DFT results

PbSb2O6-type manganese antimonate, (10-12) surface, O termination above Sb, from the bulk band edges by r2SCAN+U -> E_vac − E_CBM 5.21 eV
ScVO2(SeO3)2 [P21/c], (001) surface, ending in O2Se over O, from the bulk band edges by HSE06 -> E_vac − E_CBM 3.87 eV
alpha-Cl3Gd2N, (010) surface, 0.5 Cl (out of NCl) termination above Gd, Cl, NCl0.5 (out of NCl) and Cl, from the bulk band edges by HSE06 -> E_vac − E_CBM 2.07 eV
CuPt-ordered In0.5Ga0.5P [#160], (01-18) surface, InGaP termination above P, from the bulk band edges by r2SCAN -> E_vac − E_CBM 4.10 eV
ordered Mg0.25Zn0.75O [#8], (11-1) surface, Zn2O2 termination above MgZnO2, from the bulk band edges by r2SCAN -> E_vac − E_CBM 4.53 eV
antimonselite (antimony selenide), (101) surface, Se termination above Se, from the bulk band edges by r2SCAN+rVV10 -> E_vac − E_CBM 4.65 eV [expt.: Sb2Se3 (Pnma): surface electron affinity = 4.15 eV]
AlCa2O6Sb [#14], (001) surface, Ca2O2 termination above 2 O, from the bulk band edges by HSE06 -> E_vac − E_CBM 0.39 eV
SrGe2 (strontium digermanide) [#62], (100) surface, Sr termination above Ge, from the bulk band edges by HSE06 -> E_vac − E_CBM 2.18 eV
iridarsenite (iridium diarsenide), (001) surface, As termination above As and Ir, from the bulk band edges by r2SCAN -> E_vac − E_CBM 4.37 eV
AsS2 [#2], (-111) surface, AsS termination above S, from the bulk band edges by HSE06 -> E_vac − E_CBM 3.62 eV
In5As2Sb3 [Imm2], (100) surface, 9.0 Å film by PBEsol -> E_vac − E_CBM 3.90 eV
As2Ca5Sb2 [#64], (100) surface, As termination above 2 Ca, from the bulk band edges by r2SCAN+rVV10 -> E_vac − E_CBM 4.07 eV
MgB7 (magnesium heptaboride) [#74], (110) surface, a half-occupied layer of B termination above Mg, from the bulk band edges by r2SCAN -> E_vac − E_CBM 2.77 eV
MgLu2TiO6 [R-3], (11-20) surface, 10.9 Å film by HISS -> E_vac − E_CBM 1.88 eV
wolframite-type magnesium molybdate, (110) surface, t_film = 3.6 Å by r2SCAN+rVV10 -> E_vac − E_CBM 3.22 eV
Bi2O2ClBr, sheet, -2% biaxial strain in its plane by PBEsol (remark: doubtful) -> E_vac − E_CBM 4.49 eV